Simulation summary

Calculations on the point defect Nb_Cu in L12 Au₃Cu (1/8 substitution) with PET-OMAD-S (machine-learned potential) yield a substitution energy E_sub of 0.26 eV.

With HLE17, we obtain for SrBaO4 (space group C2/m) (remark: doubtful) a hole effective mass m_h* harmonically averaged over directions of 3.728 m₀.

With r2SCAN+U+rVV10, we obtain for Ag₂Cl₅CuNa (space group Cmc2₁, No. 36) a magnetic moment of 0.11 μ_B/atom.

With r2SCAN meta-GGA, we obtain for Ag2Cr3TaS8 (space group P2221) an average volume per atom of 19.3 Å³ per atom.